Calculations on Sr5FeMo4O15 (P1) with r2SCAN yield a Curie Weiss temperature of -185 K.
Calculations on Sr2CoTiO6 (Fm-3m) with r2SCAN+U yield a Curie Weiss temperature of -18 K and a slowest magnon speed of 3.6 km/s.
Calculations on AgMn5Cl12 (#12) with r2SCAN+U+rVV10 yield a Curie Weiss temperature of -6.5 K.
With r2SCAN+rVV10, we obtain for C14H18Cu2N2O14 (#2) a Curie Weiss temperature of -5.5 K.